First-principles data

Compound; Symmetry; Case; Theory; Remark; Result
Sc₃MgCo₈; R3m, No. 160; -; PBEsol, harmonic, at constant volume; -; harmonic lattice specific heat at 298 K computed with the PBEsol functional 275 J/(mol K)
BaMn₂CmO₆; P4/mmm, No. 123; -; r2SCAN+U; -; "energy above the ground-state hull 32 meV per atom; DOS at the Fermi level 0.09 per eV per atom; γ_band 0.26 ×10⁻⁴ k_B/K per atom; volumetric mass density 8.33 g/cc; M_tot 0.00 μB per formula unit; ΔH_f (incl. SOC) -2.670 eV per atom"
Sr₂AuGa₃; Pmm2, No. 25; -; r²SCAN; -; "energy above the ground-state hull 18 meV per atom; cohesive energy 3.23 eV per atom; DOS at the Fermi level 0.29 per eV per atom; γ_band 4.08 mJ/(mol K²); volumetric mass density 6.28 g/cc; ΔH_f (incl. SOC) -0.654 eV per atom"
Ta15Ru; Pm-3m; -; PBEsol+DMFT; -; electronic specific heat coefficient 45.60 mJ/(mol K²)
Y₂PtGe₂; P4/mbm, No. 127; -; r²SCAN; -; "energy above the ground-state hull 88 meV per atom; cohesive energy 5.38 eV per atom; DOS at the Fermi level 0.42 per eV per atom; γ_band 4.90 mJ/(mol K²); volumetric mass density 8.53 g/cc; ΔH_f (incl. SOC) -1.038 eV per atom"
TiAl2; Cmmm; -1% biaxial strain in the (100) plane; PBEsol+DMFT; -; electronic specific heat coefficient 3.378 mJ/(mol K²)
SrCaMg₂Bi₄; I4mm, No. 107; -; r2SCAN+rVV10; -; "energy above the ground-state hull 27 meV per atom; cohesive energy 2.93 eV per atom; DOS at the Fermi level 0.22 per eV per atom; γ_band 4.24 mJ/(mol K²); volumetric mass density 6.90 g/cc; ΔH_f (incl. SOC) -0.668 eV per atom"
non-crystalline Co₆₈Nb₁₆Si₁₆; -; -; r²SCAN; a learned potential made the glass; "lattice vibrational entropy at 300 K 3.40 k_B per atom; vibrational zero-point energy 39.5 meV per atom"
Fe₃Al₂Si₃; P1̄, No. 2; -; r²SCAN; -; "Cv (T = 50 K) 11.2 J/(mol K); Cv (T = 100 K) 58.4 J/(mol K); Cv (T = 200 K) 132.8 J/(mol K); Cv (T = 298 K) 164.0 J/(mol K); Cv (T = 600 K) 189.6 J/(mol K); Cv (T = 1000 K) 196.0 J/(mol K)"
InGaTe₅; I4̄, No. 82; -; r²SCAN; -; "average linear CTE at 300 K 13.44 ×10⁻⁶ K⁻¹; in-plane (⊥ c) coefficient of linear thermal expansion at 300 K 15.06 ×10⁻⁶ K⁻¹; linear thermal expansion coefficient parallel to the c axis at 300 K 10.21 ×10⁻⁶ K⁻¹; overall Grueneisen parameter (T = 300 K) 0.582; heat capacity at constant pressure (300 K) 171.15 J/(mol K); standard entropy at 298.15 K 320.95 J/(mol K)"
Mg₈Pt₂Sn; C2/m, No. 12; -; r²SCAN; -; "energy above the ground-state hull 40 meV per atom; cohesive energy 3.05 eV per atom; DOS at the Fermi level 0.32 per eV per atom; γ_band 8.4 mJ/(mol K²); volumetric mass density 5.30 g/cc; ΔH_f (incl. SOC) -0.469 eV per atom"
La₂Rh₂In; P4/mbm, No. 127; -; r²SCAN; -; "Cv (T = 50 K) 80.0 J/(mol K); Cv (T = 100 K) 110.0 J/(mol K); Cv (T = 200 K) 121.0 J/(mol K); Cv (T = 298 K) 123.0 J/(mol K); Cv (T = 600 K) 124.5 J/(mol K); Cv (T = 1000 K) 124.5 J/(mol K)"